Computed values

1. MgAl₄As₄Se (R3m, no. 160): r²SCAN conduction-band effective mass 0.34 m_0
2. InAlS₂Se (Cmc2₁, no. 36): HSE06+D3 conduction-band effective mass 0.29 m_0
3. BiAsTe (Pnma, no. 62): v2-sregTM (remark: doubtful) conduction-band effective mass 0.39 m_0
4. Cs2CeAg2Te4 (C2/m): r²SCAN+rVV10 conduction-band effective mass 28.00 m_0
5. Li₉NSe₃ (Pm3̄m, no. 221): r²SCAN conduction-band effective mass 0.35 m_0
6. K3CuCl5 (Ibam): r²SCAN+rVV10 conduction-band effective mass 35.00 m_0
7. C₅H₄O₂N₄ (P1̄, no. 2): r²SCAN+rVV10 conduction-band effective mass 4.50 m_0
8. K₃MnO₄ (I4̄2m, no. 121): r²SCAN+U conduction-band effective mass 6.10 m_0
9. PbAuF₄ (P1̄, no. 2): r²SCAN+rVV10 conduction-band effective mass 1.70 m_0
10. As₄GeS₈ (F4̄3m, no. 216), at 4.5 GPa: TASK conduction-band effective mass 0.34 m_0
11. RbNbI₅Cl (P1, no. 1): HSE (remark: doubtful) conduction-band effective mass 1.03 m_0
12. KCuGaBO₄ (I4̄, no. 82): GGA-PBEsol conduction-band effective mass 0.37 m_0
13. Co2V2O5(SeO3)2 (P21/m): r²SCAN+U conduction-band effective mass 2.40 m_0
14. CsPrGeI6 (P312): r²SCAN+rVV10 conduction-band effective mass 2.40 m_0
15. Mg₃Ga₂Se₆ (R3, no. 146): r²SCAN+rVV10 conduction-band effective mass 0.27 m_0
16. KMgTiBr₆ (Cc, no. 9): r²SCAN+U+rVV10 conduction-band effective mass 16.00 m_0
17. In₂SSe₂ (Cm, no. 8): r²SCAN conduction-band effective mass 0.16 m_0
18. SrAg2GeS3Se (P21): r²SCAN conduction-band effective mass 0.25 m_0
19. ordered Hg₀.₅Zn₀.₅Te (Pm, no. 6): r²SCAN conduction-band effective mass 0.05 m_0
20. LiCuNiF₆ (P4₂nm, no. 102): r²SCAN+U conduction-band effective mass 3.20 m_0
21. fluorcaphite (SrCa₄(PO₄)₃F): r²SCAN conduction-band effective mass 0.53 m_0
22. RbLiZnO₂ (P3m1, no. 156): LDA conduction-band effective mass 0.26 m_0
23. Cu₂SnCl₆ (R3, no. 146), two-dimensional (2D) nanosheet, 4 layers: LDA conduction-band effective mass 0.35 m_0
24. ScBi₃Sb₂Se₉ (P3m1, no. 156): r²SCAN conduction-band effective mass 0.24 m_0
25. RbCmO₂ (R3̄m, no. 166): r²SCAN conduction-band effective mass 0.47 m_0
26. Na3CuO2 (Ibam): r²SCAN conduction-band effective mass 0.79 m_0
27. BiMgO(AsO₄) (P1̄, no. 2): r²SCAN conduction-band effective mass 1.10 m_0
28. Li₄CrAsO₆ (C2, no. 5): r²SCAN+U conduction-band effective mass 1.20 m_0
29. Cs3AuGe4 (Pmmn), +2.4% biaxial strain in the (001) plane, other dimensions held: GGA-PBEsol conduction-band effective mass 0.86 m_0
30. ordered W₀.₂Mo₀.₈Se₂ (Cm, no. 8), two-dimensional (2D) nanosheet, 2 layers: rVV10 (remark: doubtful) conduction-band effective mass 0.91 m_0
31. TeF4 (C2/c): r²SCAN+rVV10 conduction-band effective mass 1.20 m_0
32. calcite-type GaBO₃: HSE06 with spin-orbit coupling where it matters, over all directions conduction-band effective mass 0.59 m_0